Calculated properties

1. L11 CoPt (R-3m): r²SCAN cell volume V (hexagonal axes, Z = 3) 80.34 Å³
2. CLiNS (Pnma): r²SCAN cell volume V 241.4 Å³, number of atoms in the cell 16
3. manganese(II) sulfide (R-3m): DFT-LDA cell volume V (hexagonal axes, 6 atoms) 92.03 Å³
4. HfO6SnZn2 (R3): WC cell volume V (hexagonal axes) 344.6 Å³, number of atoms in the cell 30
5. Mn3O4Sr (I-42m): r2SCAN+U cell volume V 221.6 Å³, number of atoms in the cell 16
6. CN2Ti6 (C2/m): r²SCAN cell volume V (Z = 4) 461.9 Å³, volume per atom 12.83 Å³
7. Ca5Ge2O2Sr (I4/mmm): r²SCAN cell volume V 432.7 Å³, number of atoms in the cell 20
8. Co2Ti5 (C2/c): HSEsol cell volume V (Z = 4) 412.0 Å³
9. CoCuHf2 (P4/mmm): GGA-PBEsol cell volume V (4 atoms) 62.43 Å³
10. MnNi3 (I4/mmm): GGA-PBEsol cell volume V (16 atoms) 172.1 Å³, volume per atom 10.75 Å³
11. ordered Ge0.125Si0.875 (I-42m): r²SCAN cell volume V 327.0 Å³, number of atoms in the cell 16, volume per atom 20.44 Å³
12. Fe2Ir5Rh5 (P-1): r²SCAN cell volume V (12 atoms) 164.8 Å³, volume per atom 13.73 Å³
13. Cd7ZnTe8 (P3m1): GGA-PBEsol cell volume V 535.1 Å³, number of formula units Z 1
14. Lu4CoSn8 (Pmm2): MACE-MPA-0 (machine-learned potential) cell volume V 314.2 Å³, number of formula units Z 1
15. CuSnY2 (P21/m): r²SCAN cell volume V 198.1 Å³, number of atoms in the cell 8
16. Cu2TiTe3 (P21/m): r2SCAN+D3(BJ) cell volume V (Z = 2) 287.8 Å³